{"compound": "Ba5PdCdPb", "space_group": "Fmmm", "method": "DFT (r2SCAN)", "volume of the conventional unit cell [Å³]": 2638, "number of formula units Z": 8}
{"compound": "Pb2ZrSnO6", "space_group": "Imm2", "method": "PET-OMAD-S (machine-learned potential)", "volume of the conventional unit cell (20 atoms) [Å³]": 282.2}